Computed values

## SnS (space group No. 2), hole carriers
r²SCAN+SOC results
remark: The undoped crystal's own electrons and holes change the coefficient by 10 μV/K or more up to 10¹⁸ per cm³ at 900 K, and the second set's often at heavier doping and lower temperature too. Those values hang on the gap, and on giving electrons and holes the same relaxation time. r2SCAN usually makes a gap too narrow. HSE06 gives these bands a gap of 0.99 eV
highest power factor over relaxation time (with a coefficient of at least 100 microvolt per K, 300 K): 7.2 ×10¹⁰ W/(m K² s)

## Cu2ZnSnTe3Se (space group Cm), holes
HSE06+SOC results
highest power factor over relaxation time (300 K): 4.8 ×10¹⁰ W/(m K² s)
highest power factor over relaxation time (600 K): 19 ×10¹⁰ W/(m K² s)
highest power factor over relaxation time (900 K): 40 ×10¹⁰ W/(m K² s)

## tetragonal KN3, electrons in the conduction band
r²SCAN+SOC results
highest power factor over relaxation time (300 K): 8.0 ×10¹⁰ W/(m K² s)
highest power factor over relaxation time (600 K): 27 ×10¹⁰ W/(m K² s)
highest power factor over relaxation time (900 K): 43 ×10¹⁰ W/(m K² s)

## WO2Cl2 (space group Pmc21), electrons
r²SCAN+SOC results
highest power factor over relaxation time (300 K): 7.6 ×10¹⁰ W/(m K² s)
highest power factor over relaxation time (600 K): 14 ×10¹⁰ W/(m K² s)
highest power factor over relaxation time (900 K): 21 ×10¹⁰ W/(m K² s)